Formula & Symmetry & System & Theory & Remark & Result & lab value \\
\hline
ordered Ga₀.₂₅Al₁.₇₅O₃ & R3̄, no. 148 & Mg replacing Ga & HSE06 & further charges may be stable & zero-phonon line for electron capture in charge state 0 6.78 eV; Franck-Condon shift d_FC for capture of an electron by a center of charge 0 1.36 eV; mean phonon energy E_ph for capture of an electron by the 0 charge state 75 meV; lower limit of the Huang-Rhys parameter for electron capture at q = 0 18.2; configuration-coordinate crossing-point barrier for electron capture by the 0 charge state 5.38 eV; luminescence peak if a centre of charge 0 captures an electron radiatively 5.42 eV & - \\
phenacite-type Zn₂GeO₄ & - & - & r2SCAN & - & ΔE_hull 8 meV/atom; cohesive energy E_c 4.34 eV atom⁻¹; ρ_calc 4.78 g/cm3 & density = 4.823 g/cm³ (R-3) \\
RbLiMo3O10 & Pnma & - & r2SCAN & - & ΔE_hull 0.0 meV/atom; cohesive energy E_c 5.37 eV atom⁻¹; ρ_calc 4.02 g/cm3 & - \\
MgTiZn2 & P4/mmm & - & r2SCAN & - & K_0 88 GPa & - \\